Calculated properties

LAK predicts that ordered CsI$_{0.25}$Cl$_{0.75}$ (space group Im$\bar{3}$m) (remark: doubtful: it includes the strain energy of another functional's geometry) has an energy of mixing from CsCl and CsI in the Pm-3m structure of 49.91 meV/atom.